Simulation summary

According to r2SCAN meta-GGA, Ag1 Al1 In1 Zr1 (No. 47) has a unit-cell volume (Z = 1) of 76.87 Å³. At the r2SCAN meta-GGA level, In1 Os1 Sn1 Y6 (No. 71) shows a unit-cell volume of 1024 Å³ and a number of atoms in the cell of 36. At the PET-OMAD-S (machine-learned potential) level, La4 P1 Se3 (No. 221) shows a unit-cell volume of 217.6 Å³ and a number of atoms in the cell of 8. According to r2SCAN+U, MnFeGaO4 (Imma) has a unit-cell volume (Z = 4) of 306.6 Å³. At the r2SCAN meta-GGA level, Be1 Cs2 Cu1 F6 (No. 2) shows a unit-cell volume (Z = 2) of 350.2 Å³. According to DFT (PBE), vacancy-ordered double perovskite Cs2WCl6 (No. 225) has a unit-cell volume of 1199 Å³, a number of atoms in the cell of 36 and a volume per atom of 33.30 Å³. According to r2SCAN meta-GGA, Cl1 Na1 (No. 65) has a unit-cell volume (Z = 20) of 1529 Å³. According to r2SCAN meta-GGA, Ge1 Ni3 Si1 (No. 187) has a unit-cell volume (Z = 1) of 60.99 Å³. At the r2SCAN meta-GGA level, C1 Ge1 V3 (No. 63) shows a unit-cell volume of 237.8 Å³ and a number of atoms in the cell of 20. According to PET-OMAD-S (machine-learned potential), Co2 Ni1 Ru1 Si8 (No. 160) has a unit-cell volume (hexagonal axes, 36 atoms) of 473.4 Å³. At the PET-OMat-S (machine-learned potential) level, Co4PdNi3 (C2/m) shows a unit-cell volume (Z = 2) of 183.4 Å³. According to PET-OMat-S (machine-learned potential), FeSi-type RuSi has a unit-cell volume (8 atoms) of 106.1 Å³. At the SevenNet-0 (machine-learned potential) level, Ba1 Hf1 O6 Sr1 Ti1 (No. 82) shows a unit-cell volume of 271.2 Å³, a number of formula units Z of 2 and a volume per atom of 13.56 Å³. According to PET-OMat-S (machine-learned potential), Hf5 Ir6 Mg1 (No. 71) has a unit-cell volume of 413.2 Å³ and a number of atoms in the cell of 24. At the DFT (PBEsol) level, Co1 Cr1 Fe2 (No. 119) (remark: doubtful) shows a unit-cell volume of 82.70 Å³ and a number of atoms in the cell of 8. At the r2SCAN meta-GGA level, Fe5 O3 Zr1 (No. 157) shows a unit-cell volume (9 atoms) of 103.2 Å³. According to GFN1-xTB (tight binding), diamond-cubic Ge (No. 227) has a unit-cell volume of 195.0 Å³, a number of atoms in the cell of 8 and a volume per atom of 24.38 Å³. At the DFT (PBE) level, Au1 P1 S4 (No. 132) shows a unit-cell volume (12 atoms) of 504.1 Å³. According to PET-OMAD-S (machine-learned potential), Mo1 N4 Sc3 (No. 13) has a unit-cell volume (16 atoms) of 169.0 Å³. According to PET-OMat-S+D3(BJ) (machine-learned potential), Ag2CdSnTe3Se (Cm) has a unit-cell volume of 507.7 Å³ and a number of formula units Z of 2. At the r2SCAN meta-GGA level, La1 Na1 Te2 (No. 166) shows a unit-cell volume (hexagonal axes) of 419.0 Å³ and a number of formula units Z of 3. At the PET-OMat-S (machine-learned potential) level, Ca1 Se2 Y1 (No. 166) shows a unit-cell volume (hexagonal axes, 12 atoms) of 299.7 Å³. At the HSE06 hybrid DFT level, Zn2P2O7 (C2/c) shows a unit-cell volume (44 atoms) of 502.5 Å³. According to optB86b-vdW, Al1 Ga1 P1 Sb1 (No. 156) has a unit-cell volume of 98.71 Å³ and a number of formula units Z of 1. At the r2SCAN+U+rVV10 level, Cs3Mn4Sb2Cl17 (P-3m1) shows a unit-cell volume of 716.8 Å³ and a number of atoms in the cell of 26. According to r2SCAN meta-GGA, As3 Ga8 Sb5 (No. 156) has a unit-cell volume of 425.0 Å³ and a number of formula units Z of 1. At the PET-OMAD-S (machine-learned potential) level, Ga2 N3 Y1 (No. 164) shows a unit-cell volume (6 atoms) of 66.12 Å³ and a volume per atom of 11.02 Å³. At the SevenNet-l3i5 (machine-learned potential) level, BaYAlO4 (I4mm) shows a unit-cell volume (14 atoms) of 190.1 Å³. According to r2SCAN+SOC, Au1 Ir2 Sc4 (No. 166) has a unit-cell volume (hexagonal axes) of 402.8 Å³, a number of formula units Z of 3 and a volume per atom of 19.18 Å³. According to SevenNet-0 (machine-learned potential), Al2 Ir1 La1 (No. 63) has a unit-cell volume (16 atoms) of 330.8 Å³ and a volume per atom of 20.67 Å³. At the DFT (PBE) level, N1 Sr2 (No. 166) shows a unit-cell volume (hexagonal axes) of 268.6 Å³ and a number of formula units Z of 3. According to MACE-MPA-0 (machine-learned potential), CsCl-type MgRh (Pm-3m) has a unit-cell volume of 30.79 Å³, a number of formula units Z of 1 and a volume per atom of 15.40 Å³.